DFT results

crystal; space group; system; functional; electronic heat capacity coefficient γ [mJ/(mol K²)]
NiAuIn; Imma; +0.8% uniaxial strain along [010]; PBEsol+DMFT; 3.543
LaNi2GeSb; No. 129; -; PBEsol+DMFT; 6.260